| crystal | space group | theory | result |
|---|---|---|---|
| CuPt-ordered GaAlAs2 | R3m | GGA-PBEsol | volume of the unit cell (hexagonal axes) 276.0 Å³; number of formula units Z 3 |
| Hf2Ge | I4/mcm | MACE-MPA-0 (machine-learned potential) | unit cell volume 232.3 Å³; number of atoms in the cell 12 |
| Mg3ZnO4 | P3m1 | PBE+D3(BJ) | unit cell volume (8 atoms) 95.49 Å³ |
| ordered PbS₀.₇₅Se₀.₂₅ | #12 | r²SCAN | cell volume V (16 atoms) 437.3 Å³ |
| Y4SnTe4 | C2/m | GGA-PBEsol | unit cell volume 560.8 Å³; number of formula units Z 2 |
| TiVB₂ | #123 | MACE-MPA-0 (machine-learned potential) | volume of the conventional unit cell 42.63 Å³; number of atoms in the cell 4; volume per atom 10.66 Å³ |
| Cs₃Pb₂Cl₇ | #139 | r²SCAN+rVV10 | unit cell volume (24 atoms) 888.2 Å³ |
| Sc6Sn2O | P-3m1 | MACE-MPA-0 (machine-learned potential) | conventional cell volume 180.5 Å³; number of atoms in the cell 9; volume per atom 20.05 Å³ |